First-principles data

DFT (r2SCAN) run on Ca2 Pt2 Sn1 in No. 15 finished: E_f = -1.02 eV atom⁻¹
DFT (r2SCAN) run on NdTa₇O₁₉ (neodymium heptatantalate) in No. 188 (remark: without LO-TO splitting) finished: highest-frequency Γ mode without LO–TO splitting = 991 cm⁻¹
r2SCAN+DMFT at 600 K with a fixed double counting run on Al7 Co2 Fe5 in No. 10, double counting: fixed, bands: r2scan, kelvin: 600 finished: magnetic-ion PDOS normalized to the total DOS at the poorer DMFT gap edge (0 when the gap is absent or determined by a wide band) = 0.00 %
r2SCAN+rVV10 run on Mn3PS8 in R-3m finished: electron density-of-states effective mass = 4.0 m_e, N_c at room temperature = 2e+20 per cm³, energy offset of the next same-spin conduction band = 0.00 eV, hole effective mass = 1.4 m_e, hole density-of-states effective mass = 7.0 m_e, N_v at room temperature = 4.6e+20 per cm³
DFT (r2SCAN) run on Al2 Ca1 Pd1 Pt1 in No. 129 finished: Im ε_inter at ħω = 3 eV = 5.2, Im ε_inter at ħω = 5 eV = 5.6
DFT (r2SCAN) run on Ca3Pd2Au4 in C2/m finished: absorption cross section per unit volume of a small sphere in water from 400 to 700 nm = 26 μm²/μm³, absorption cross section per unit volume of a small sphere in water from 700 to 1350 nm = 6.5 μm²/μm³
DFT-PBEsol run on Ba3 Cu2 O14 Si4 Sr1 in No. 8 finished: mean atomic volume = 14.7 Å³ per atom
r2SCAN+rVV10 run on As1 Mg1 Sb1 Sr2 in No. 36 finished: Sb 5s electron count per atom (filled states) = 1.8, occupied Sb 5s band centre relative to the VBM = -8.42 eV, Sb 5p electron count per atom (filled states) = 4.9, occupied Sb 5p band centre relative to the VBM = -1.45 eV, As 4s electron count per atom (filled states) = 1.8, occupied As 4s band centre relative to the VBM = -9.86 eV